First-principles data

S3 Sr2 Zn1 (Pnma), lithium substitutional on strontium, 4c position, (x, y, z) = (0.24, 0.25, 0.96) | r2SCAN with HSE06 band edges (remark: further charges may be stable) | zero phonon line (electron capture at charge 0): 2.85 eV | relaxation energy (electron capture at charge 0): 0.65 eV | mean phonon energy (electron capture at charge 0): 26 meV | lower bound on the Huang Rhys factor (electron capture at charge 0): 25.1 | classical barrier to nonradiative capture (electron capture at charge 0): 1.87 eV | emission peak if radiative (electron capture at charge 0): 2.20 eV
Pm-3m SrZrO3(100) on I41/amd BaCu2O2(001) | r2SCAN+rVV10 | work of separation: 2.52 J/m² | shortest distance across: 1.99 Å | interface dipole: 0.66 eV